Simulation summary

formula	symmetry	method	energy above hull [meV/atom]	cohesive energy [eV/atom]	density [g/cm³]	formation energy with spin-orbit coupling [eV/atom]
Ba3SrTa2O9	P-3m1, #164	r²SCAN	0.0	6.57	7.16	-3.271